Computed values

Q: What does HSE03 give for TaPbP [P4/nmm]?
A: The volume per atom is 20.0 Å^3/atom.

Q: What does EAM (force field) give for FeAg₈ [I4/mmm, no. 139]?
A: The elastic tensor component C44 is 54.88 GPa, the polycrystalline Poisson's ratio ν (Hill average) is 0.355, the polycrystalline longitudinal sound velocity is 4.025 km/s, the vt (polycrystal) is 1.910 km/s and the Debye temperature from elastic constants is 250.8 K.